Calculated properties

NH4BAsO4F (space group Cc, no. 9), n-type conduction
functional: r2SCAN+SOC
Seebeck coefficient at 300 K (doping 1e+18 per cm³): -437 μV/K
Seebeck coefficient at 300 K (doping 1e+19 per cm³): -245 μV/K
Seebeck coefficient at 300 K (doping 1e+20 per cm³): -89 μV/K
Seebeck coefficient at 300 K (doping 1e+21 per cm³): -21 μV/K

scandium hafnium tantalum oxide (ScHfTaO6) (space group P4_2nm, no. 102)
functional: DFT (r2SCAN)
formation energy: -3.56 eV per atom